First-principles data

According to r²SCAN+D3(BJ), PTe (space group C2/m) (remark: doubtful: the cells may differ in a second way, such as a distortion that only some of them made, so their differences needn't come from the stated change) has a density of electronic states g(E) within roughly 0.4 eV on either side of the Fermi level of 0.241 states/eV per atom.
According to r2SCAN meta-GGA, Sc8P3S4O (space group R-3m) has a density of electronic states g(E) within roughly 0.4 eV on either side of the Fermi level of 0.395 states/eV per atom.
According to mBEEF, a substitutional Pb impurity at the Ag site (Pb_Ag) in AgPt2B (space group P2_1/m) (1/8 substitution) has a density of electronic states g(E) within roughly 0.4 eV on either side of the Fermi level of 0.276 states/eV per atom.
At the r2SCAN meta-GGA level, Ca2SnPbAsP (space group P4mm) (1 + 1 superlattice) shows a density of electronic states g(E) within roughly 0.4 eV on either side of the Fermi level of 0.219 states/eV per atom, a Hill shear modulus of 26.45 GPa, a VRH Young's modulus of 66.56 GPa, an elastic stiffness constant C11 of 79.72 GPa, an elastic stiffness constant C12 of 48.80 GPa and an elastic stiffness constant C13 of 17.58 GPa.
According to GGA-PBEsol, Zn6AuPdIr4 (space group I4/mmm) (+2% axial strain in the [001] direction) has a density of electronic states g(E) within roughly 0.4 eV on either side of the Fermi level of 0.498 states/eV per atom, an E(ε) − E(0) of 2.072 meV per atom and a uniaxial tensile stress (negative in compression) of 2.220 GPa.
At the r2SCAN meta-GGA level, Sb3Ga3P2As4 (space group P3m1) (remark: doubtful: it relaxed to a cell whose proportions differ from the given one's by over 8%) shows a density of electronic states g(E) within roughly 0.4 eV on either side of the Fermi level of 0.269 states/eV per atom.
At the HSE06 hybrid DFT level, BiIn (space group P4/nmm) shows a density of electronic states g(E) within roughly 0.4 eV on either side of the Fermi level of 0.278 states/eV per atom.
According to r²SCAN+SOC, a substitutional Sn impurity at the Si site (Sn_Si) (5-fold site) in PdBaSi3 (space group I4mm) (1/15 substitution) has a density of electronic states g(E) within roughly 0.4 eV on either side of the Fermi level of 0.325 states/eV per atom.
According to GGA-PBEsol, a neutral Pb vacancy defect (Vac_Pb) in PbAgCs2Cl6 (space group I4/mmm) (40-atom simulation cell) has a density of electronic states g(E) within roughly 0.4 eV on either side of the Fermi level of 0.194 states/eV per atom.
At the r2SCAN meta-GGA level, Ba2FeCu3Ga10 (space group Cm) (at 7.5 GPa) shows a density of electronic states g(E) within roughly 0.4 eV on either side of the Fermi level of 0.336 states/eV per atom.
At the HSE06 hybrid DFT level, a neutral Zn-on-Al antisite in Zn4Al3 (space group P63/m) (28-atom cell) shows a density of electronic states g(E) within roughly 0.4 eV on either side of the Fermi level of 0.308 states/eV per atom.
At the DFT-LDA level, CoZr2 (space group I4/mcm) shows a density of electronic states g(E) within roughly 0.4 eV on either side of the Fermi level of 1.135 states/eV per atom.
According to rev-vdW-DF2, a neutral Mo-on-Zr antisite (site 1 of 3) in Zr3TiMoC5 (space group Cm) (30-atom cell) has a density of electronic states g(E) within roughly 0.4 eV on either side of the Fermi level of 0.294 states/eV per atom.
At the optB88-vdW level, Ta substituting for Sn in fluorite-type PtSn2 (space group Fm-3m) (1 in 16) shows a density of electronic states g(E) within roughly 0.4 eV on either side of the Fermi level of 0.428 states/eV per atom.
At the MS-B86bl level, PdNbSi (space group Pnma) (-1.2% biaxial strain parallel to (010)) (remark: doubtful: the average over energy may be far from the value at the Fermi level itself, and can even change the other way) shows a density of electronic states g(E) within roughly 0.4 eV on either side of the Fermi level of 0.547 states/eV per atom.
At the vdW-DF-cx level, PtCo5Mn6 (space group Immm) shows a density of electronic states g(E) within roughly 0.4 eV on either side of the Fermi level of 0.795 states/eV per atom, a spin polarization near the Fermi level of 69.87 % and a highest spin moment of any atom of 2.932 μ_B.